Task: estimate the PET-OMat-S (machine-learned potential) result for PdCoRuSi₆ in I4mm.
Answer: conventional cell volume (18 atoms) 264.8 Å³

Q: What does PET-OMAD-S (machine-learned potential) give for Ga₃In₂NAs₄ in R3m?
A: The conventional cell volume (hexagonal axes, Z = 3) is 675.1 Å³.

Task: estimate the r²SCAN result for Cu₂SiSeS₂ in Imm2.
Answer: volume of the conventional unit cell (Z = 2) 222.4 Å³

Q: What does PET-OMat-S (machine-learned potential) give for WRuCo2 in P4/mmm?
A: The unit-cell volume is 50.32 Å³ and the number of atoms in the cell is 4.

Q: What does PBEsol give for CaRhAlSi2 in I-4m2?
A: The unit cell volume (10 atoms) is 166.5 Å³.

Task: estimate the PBE result for BAl₂PAs₂ in Imm2.
Answer: cell volume (Z = 2) 229.7 Å³

Q: What does r²SCAN give for GaFe₄W₂V in Pmmm (remark: doubtful)?
A: The cell volume V is 105.9 Å³ and the number of atoms in the cell is 8.

Q: What does r²SCAN give for YbKBr₃ in Pm-3m?
A: The unit-cell volume (Z = 1) is 175.2 Å³ and the volume per atom is 35.04 Å³.

Task: estimate the optPBE-vdW result for PdNbTiHf in Cmm2.
Answer: cell volume (8 atoms) 143.3 Å³

Q: What does N12 give for ZnKCsSiTe₄ in I222?
A: The unit cell volume is 551.1 Å³, the number of formula units Z is 2 and the volume per atom is 34.44 Å³.

Task: estimate the OFR2 result for Zr3W2 in I4/mmm.
Answer: volume of the unit cell 193.8 Å³, number of formula units Z 2 and volume per atom 19.38 Å³

Q: What does rigid-ion Morse (force field) give for Mn2ZrTiO6 in R3 (remark: not the ground state)?
A: The volume of the conventional unit cell (hexagonal axes) is 357.8 Å³ and the number of formula units Z is 3.

Task: estimate the r²SCAN result for Fe₂LuGe₂ in I4/mmm.
Answer: volume of the conventional unit cell (10 atoms) 161.4 Å³ and volume per atom 16.14 Å³

Q: What does r²SCAN give for Cu₃Ni₃Te in C2/m?
A: The unit cell volume (84 atoms) is 1170 Å³.

Task: estimate the LAK result for IrGe2 in P6/mmm.
Answer: unit-cell volume (Z = 1) 49.89 Å³ and volume per atom 16.63 Å³

Q: What does rVV10 give for CuOF in Pna2₁ (remark: doubtful)?
A: The unit-cell volume (Z = 16) is 569.3 Å³.